Computed values

| Crystal | Space group | Theory | Result |
|---|---|---|---|
| Ag5Cu3 | P2/m | PET-OMAD-S (machine-learned potential) | unit cell volume (Z = 1) 117.5 Å³ |
| CrSi (chromium monosilicide) | P4/nmm | r2SCAN meta-GGA | unit cell volume (Z = 2) 46.28 Å³; volume per atom 11.57 Å³ |
| Cs2Gd2Se3S | P3m1 | r2SCAN+rVV10 | volume of the conventional unit cell 253.4 Å³; number of formula units Z 1 |
| WTa5Ti2 | P-4m2 | EAM (force field) | unit cell volume (8 atoms) 144.1 Å³ |
| Nb5IrB4 | Pmmn | r2SCAN meta-GGA | unit cell volume (Z = 2) 247.4 Å³; volume per atom 12.37 Å³ |
| Pb9TiO11 | P4 | PET-OMat-S+D3(BJ) (machine-learned potential) | unit cell volume (21 atoms) 386.7 Å³ |
| NbPd5Zn | P4/mmm | DFT-LDA | volume of the conventional unit cell 105.2 Å³; number of atoms in the cell 7 |
| Ag3Al5 | Cm | PET-OMat-S (machine-learned potential) | cell volume V (16 atoms) 269.7 Å³ |
| ZnB4In | Pmmm | r2SCAN meta-GGA | unit cell volume 61.19 Å³; number of atoms in the cell 6; volume per atom 10.20 Å³ |
| orthorhombic BaZn2As2 | - | r2SCAN+rVV10 | volume of the conventional unit cell 455.8 Å³; number of formula units Z 4 |
| Rb2Ba2AsSb | P4mm | PET-OMat-S (machine-learned potential) | unit cell volume (6 atoms) 293.4 Å³ |
| Lu2In3Sn3 | Pmm2 | WC | volume of the conventional unit cell (8 atoms) 193.2 Å³ |
| Co2AlSi2 | P-3m1 | DFT (PBEsol) | volume of the unit cell (Z = 1) 60.19 Å³ |
| HgIr(PO4)2 | C2/m | r2SCAN meta-GGA | cell volume V 312.5 Å³; number of atoms in the cell 24 |
| Pr2PtGeRu2O12 | P312 | r2SCAN+rVV10 | volume of the conventional unit cell 233.6 Å³; number of atoms in the cell 18; volume per atom 12.98 Å³ |
| MnCoAs | Pnma | r2SCAN meta-GGA | volume of the conventional unit cell 159.8 Å³; number of atoms in the cell 12 |
| pyrochlore yttrium dititanate | - | rev-vdW-DF2 | volume of the conventional unit cell (88 atoms) 1032 Å³; volume per atom 11.73 Å³ |
| orthorhombic stannous sulfide | Pnma | DFT (PBE) | unit cell volume 203.6 Å³; number of formula units Z 4 |
| SnGeSi7C3 | Cm | r2SCAN meta-GGA | cell volume (24 atoms) 377.0 Å³ |
| Co17Ni12 | I-43m | r2SCAN meta-GGA | volume of the unit cell 628.7 Å³; number of atoms in the cell 58 |
| polylithionite-1M (KLi2AlSi4O10F2) | C2 | r2SCAN+rVV10 | unit-cell volume 450.0 Å³; number of formula units Z 2; volume per atom 11.25 Å³ |
| GaAlTe2 | P63mc | optB86b-vdW | cell volume 246.2 Å³; number of atoms in the cell 8; volume per atom 30.78 Å³ |
| C15 NaAu2 | - | vdW-DF-cx | unit cell volume (Z = 8) 488.9 Å³ |
| GaAl3N2P2 | P3m1 | HISS+SOC | unit-cell volume 120.4 Å³; number of formula units Z 1; volume per atom 15.06 Å³ |